Calculated properties

- Ta3Ni7 (No. 12): r2SCAN+rVV10 net magnetization 0.00 μB/atom
- Bi12MnO20 (No. 5): r2SCAN+U net magnetization 0.09 μB/atom
- Ni4Pt4Cu (No. 139): r2SCAN net magnetization 0.55 μB/atom
- NbCr2Se6 (C2/m), sheet, 1 layer: HISS net magnetization 0.63 μB/atom
- DyMg4Cd3 (No. 166): r2SCAN (remark: 4f moments left out) net magnetization 0.00 μB/atom
- RbCu2MoBr8 (P-1): r2SCAN+U+rVV10 net magnetization 0.00 μB/atom
- Sr2TiPt4Sn3 (No. 115): r2SCAN net magnetization 0.00 μB/atom
- NaInNpBr6 (No. 163): r2SCAN+rVV10 net magnetization 0.33 μB/atom